Simulation summary

monoclinic AlCoCe (C2/m, monoclinic)
functional: r2SCAN
Al quadrupolar coupling constant C_Q (absolute value): 7.13 MHz
highest NQR transition frequency for Al: 1.94 MHz

orthorhombic AlIr3Sc2 (Cmmm, orthorhombic)
functional: r2SCAN
Al quadrupolar coupling constant C_Q (absolute value): 3.10 MHz
highest NQR transition frequency for Al: 0.835 MHz

orthorhombic GaZnAu5 (Cmcm, orthorhombic)
functional: r2SCAN
Ga quadrupolar coupling constant C_Q (absolute value): 33.8 MHz
highest NQR transition frequency for Ga: 16.9 MHz

monoclinic Mg(ClO4)2·2H2O (C2/m, monoclinic)
functional: r2SCAN+rVV10
H quadrupolar coupling constant C_Q (absolute value): 0.287 MHz
highest NQR transition frequency for H: 0.225 MHz
Cl-site V_zz: -2.03 ×10²¹ V/m²
EFG asymmetry (Cl): 0.46
Cl quadrupolar coupling constant C_Q (absolute value): 4.01 MHz
highest NQR transition frequency for Cl: 2.07 MHz

Ba2InGa7 (P-4m2)
functional: r2SCAN
In quadrupolar coupling constant C_Q (absolute value): 192 MHz
highest NQR transition frequency for In: 32.0 MHz

tetragonal In6LaCa (P4/mmm, tetragonal)
functional: r2SCAN
La quadrupolar coupling constant C_Q (absolute value): 4.21 MHz
highest NQR transition frequency for La: 0.902 MHz

Ca2NbMoO6 (P21/c)
functional: r2SCAN+U
Nb quadrupolar coupling constant C_Q (absolute value): 14.3 MHz
highest NQR transition frequency for Nb: 2.29 MHz
Mo-site V_zz: -1.06 ×10²¹ V/m²
EFG asymmetry (Mo): 0.85
Mo quadrupolar coupling constant C_Q (absolute value): 0.567 MHz
highest NQR transition frequency for Mo: 0.153 MHz

rhombohedral Au2Ni6NS (R-3m, rhombohedral)
functional: r2SCAN
N quadrupolar coupling constant C_Q (absolute value): 0.743 MHz
highest NQR transition frequency for N: 0.557 MHz
S-site V_zz: -2.22 ×10²¹ V/m²
EFG asymmetry (S): 0.00
S quadrupolar coupling constant C_Q (absolute value): 3.73 MHz
highest NQR transition frequency for S: 1.87 MHz

tetragonal GaNaS2 (I-42d, tetragonal)
functional: r2SCAN
Ga quadrupolar coupling constant C_Q (absolute value): 13.1 MHz
highest NQR transition frequency for Ga: 6.53 MHz
S-site V_zz: 9.84 ×10²¹ V/m²
EFG asymmetry (S): 0.93
S quadrupolar coupling constant C_Q (absolute value): 16.5 MHz
highest NQR transition frequency for S: 9.37 MHz

Mn3Fe2Ge3O12 (Ia-3d)
functional: r2SCAN+U
O quadrupolar coupling constant C_Q (absolute value): 5.18 MHz
highest NQR transition frequency for O: 1.54 MHz

ScNbCoRu (P4mm)
functional: r2SCAN
Nb quadrupolar coupling constant C_Q (absolute value): 19.0 MHz
highest NQR transition frequency for Nb: 3.16 MHz
Co-site V_zz: 0.86 ×10²¹ V/m²
EFG asymmetry (Co): 0.00
Co quadrupolar coupling constant C_Q (absolute value): 8.77 MHz
highest NQR transition frequency for Co: 1.88 MHz

LaNi2GaSi (P4/nmm)
functional: r2SCAN
Ga quadrupolar coupling constant C_Q (absolute value): 14.4 MHz
highest NQR transition frequency for Ga: 7.21 MHz
Si-site V_zz: -0.08 ×10²¹ V/m²
EFG asymmetry (Si): 0.00

hexagonal Zr6MgSb2 (P-62m, hexagonal)
functional: r2SCAN
Sb quadrupolar coupling constant C_Q (absolute value): 67.2 MHz
highest NQR transition frequency for Sb: 20.1 MHz

LaCuGa (Pnma)
functional: r2SCAN
Cu quadrupolar coupling constant C_Q (absolute value): 9.82 MHz
highest NQR transition frequency for Cu: 4.95 MHz
Ga-site V_zz: 0.96 ×10²¹ V/m²
EFG asymmetry (Ga): 0.98
Ga quadrupolar coupling constant C_Q (absolute value): 3.96 MHz
highest NQR transition frequency for Ga: 2.28 MHz

orthorhombic In4Pt2LaSr (Amm2, orthorhombic)
functional: r2SCAN
La quadrupolar coupling constant C_Q (absolute value): 70.1 MHz
highest NQR transition frequency for La: 14.6 MHz

rhombohedral Sn2InCu (R3m, rhombohedral)
functional: r2SCAN
In quadrupolar coupling constant C_Q (absolute value): 133 MHz
highest NQR transition frequency for In: 22.2 MHz

trigonal TiCaTeO6 (P312, trigonal)
functional: r2SCAN
Ti quadrupolar coupling constant C_Q (absolute value): 13.1 MHz
highest NQR transition frequency for Ti: 2.80 MHz
Te-site V_zz: 1.40 ×10²¹ V/m²
EFG asymmetry (Te): 0.00
O-site V_zz: 9.15 ×10²¹ V/m²
EFG asymmetry (O): 0.30

VRh3In2 (P4/mmm)
functional: r2SCAN
In quadrupolar coupling constant C_Q (absolute value): 97.7 MHz
highest NQR transition frequency for In: 16.3 MHz

C3H3CsN2O3S (P21/c)
functional: r2SCAN+rVV10
S quadrupolar coupling constant C_Q (absolute value): 1.66 MHz
highest NQR transition frequency for S: 0.876 MHz

La3GaOS5 (Pnma)
functional: r2SCAN
O quadrupolar coupling constant C_Q (absolute value): 0.584 MHz
highest NQR transition frequency for O: 0.175 MHz

orthorhombic Sn4NiCoLa2 (Amm2, orthorhombic)
functional: r2SCAN
Ni quadrupolar coupling constant C_Q (absolute value): 5.49 MHz
highest NQR transition frequency for Ni: 2.75 MHz

orthorhombic VCoSe3 (Ama2, orthorhombic)
functional: r2SCAN+rVV10
V quadrupolar coupling constant C_Q (absolute value): 6.03 MHz
highest NQR transition frequency for V: 1.29 MHz

tetragonal Al4CuBa2Si3 (P-4m2, tetragonal)
functional: r2SCAN
Cu quadrupolar coupling constant C_Q (absolute value): 24.4 MHz
highest NQR transition frequency for Cu: 12.2 MHz

cubic Ru2Sb2O7 (Fd-3m, cubic)
functional: r2SCAN
Sb quadrupolar coupling constant C_Q (absolute value): 84.3 MHz
highest NQR transition frequency for Sb: 25.3 MHz